Calculations on CdIn2GeAs4 (space group I-42m) with Boltzmann equation in r2SCAN+rVV10 yield an off-diagonal share of the lattice thermal conductivity at room temperature from r2SCAN Boltzmann transport of 0.87 %, a lattice thermal conductivity anisotropy ratio κ_max/κ_min at room temperature (BTE, r2SCAN) of 1.08, a smallest eigenvalue of the κL tensor at room temperature (r2SCAN-BTE) of 9.30 W/(m·K), an average frequency-normalised phonon linewidth at room temperature (Boltzmann transport, r2SCAN) of 1.13 % and a mean phonon thermal conductivity κph at room temperature calculated using r2SCAN with van der Waals corrections of 9.78 W/(m·K).

Calculations on Ca3Ga2N4 (space group C2/c) with Boltzmann equation in r2SCAN yield an off-diagonal share of the lattice thermal conductivity at room temperature from r2SCAN Boltzmann transport of 11.40 %, a lattice thermal conductivity anisotropy ratio κ_max/κ_min at room temperature (BTE, r2SCAN) of 1.42, a smallest eigenvalue of the κL tensor at room temperature (r2SCAN-BTE) of 4.05 W/(m·K), an average frequency-normalised phonon linewidth at room temperature (Boltzmann transport, r2SCAN) of 2.33 % and a directionally averaged lattice contribution to the thermal conductivity at room temperature (DFT, r2SCAN) of 4.73 W/(m·K).